Simulation summary

1. wurtz-stannite Li2CdSnS4: r2SCAN highest phonon frequency 418 cm-1, highest longitudinal phonon frequency at gamma 418 cm-1, mean phonon frequency 229 cm-1, Debye temperature of the mean phonon frequency 440 K, widest phonon gap 49 cm-1, zero point energy 42.7 meV/atom
2. platinum(111)/potassium telluride (111) interface: r2SCAN+rVV10 shortest distance across 2.61 Å, interface dipole 4.14 eV
3. Ba8Al10O5(BO3)12 (space group P-1), N on O's site, site 2i at 0.2 0.85 0.33: r2SCAN with HSE06 band edges (remark: further charges may be stable) unpaired electrons (charge 0) 1, unpaired electrons (charge -1) 0.00
4. KNaEuNbO5 (space group P4/nmm): r2SCAN energy above hull 0.0 meV/atom, cohesive energy 5.51 eV/atom, density 4.85 g/cm³
5. K(110) on HfO2(210) (polar orthorhombic hafnia structure): r2SCAN+rVV10 (remark: this method failed a lab check: a work of adhesion's change between two substrates) work of separation 0.800 J/m², work of adhesion (at most twice the metal's surface energy) 0.265 J/m², contact angle 0 degrees
6. Ag3BiF7 (space group Cm): HSE06 calculated band gap 0.77 eV
7. Ba2RuInO6 (space group Fm-3m), biaxial ε_∥ = +0.5%, (111) plane: AM05 (remark: not the ground state) largest spin moment on one atom 1.823 μB
8. KScO2 (space group R-3m), native Sc interstitial: HSE06 transition level above valence band (+3/+1) 3.90 eV, transition level below conduction band (+3/+1) 1.46 eV
9. Y2Rh2ZnAl (space group Ibam): r2SCAN elastic constant (C11) 127 GPa, elastic constant (C12) 88.1 GPa, elastic constant (C13) 88.4 GPa, elastic constant (C22) 130 GPa, elastic constant (C23) 86.0 GPa, elastic constant (C33) 127 GPa
10. TaSiAs (space group P4/nmm): r2SCAN nearest neighbours (Si–Si) 2.48 Å, nearest neighbours (Ta–Si) 2.66 Å, nearest neighbours (Ta–As) 2.69 Å
11. C13H10AgF3N4O3S (space group P-1): r2SCAN+rVV10 electron density of states mass 4.1 m_e, effective density of conduction states at 300 K 2.1e+20 per cm³, distance to the next conduction band 0.10 eV, hole density of states mass 16 m_e, effective density of valence states at 300 K 1.6e+21 per cm³, distance to the next valence band 0.35 eV
12. Hf2Si (space group I4/mcm), T = 600 K: r2SCAN frequency below which heat is carried (50%) 86 cm-1, frequency below which heat is carried (90%) 118 cm-1
13. ordered Mg0.4Cd0.6Te0.2S0.8 (space group I-4m2): r2SCAN+rVV10 formation energy -1.05 eV/atom
14. GaMoO4 (space group I41md): r2SCAN+DMFT at 600 K magnetic ions' share of the states at the poorer edge of the gap by DMFT, taken as 0 if there is no gap or a wide band sets it 76 %
15. TiCl2 (space group C2/m), nanosheet, 1 ML: LDA surface ionization energy 4.84 eV
16. Hf3AuN (space group Cmcm): r2SCAN field gradient Vzz (N) -0.42 ×10²¹ V/m², field gradient's asymmetry (N) 0.27, quadrupole coupling size (N) 0.208 MHz, highest NQR line (N) 0.170 MHz
17. MgTi2C (space group R-3m), neutral Mg-on-Ti antisite defect, 28-atom simulation cell: r2SCAN density of states within about 0.4 eV of the Fermi level 0.533 states/eV per atom
18. SrTiO3, Sr migration by the vacancy mechanism, tetragonal, charge -2: r2SCAN (remark: In 80 sites r2SCAN's value is 4.28 eV, so it may not be converged with the cell's size; not checked against measurements) migration barrier (one hop, over the second shortest distance, 3.91 Å) 4.08 eV
19. BaAu2GeTe4 (space group I222): r2SCAN volume 34.2 Å³/atom
20. Zn2In3Ga4 (space group C2/m): r2SCAN interband ε2 (3 eV) 7.1, interband ε2 (5 eV) 1.7
21. ScNi4P3 (space group Pnma): r2SCAN density 5.88 g/cm³, energy above competing phases -3 meV/atom, cohesive energy 4.95 eV/atom, states at Fermi level 0.52 per eV per atom
22. Sc2MgAu4Al (space group R-3m): r2SCAN plasma frequency 4.96 eV, rms Fermi velocity 6.14 ×10⁵ m/s, resistivity times mean free path 13.4 ×10⁻¹⁶ Ω m², lowest plasma frequency 4.93 eV, highest plasma frequency 5.00 eV, resistivity times mean free path along best axis 13.3 ×10⁻¹⁶ Ω m²
23. cubic Laves phase PuCo2: r2SCAN magnetic moment 1.00 μB/atom
24. h-YInO3: PBE+D3 formation energy -2.64 eV/atom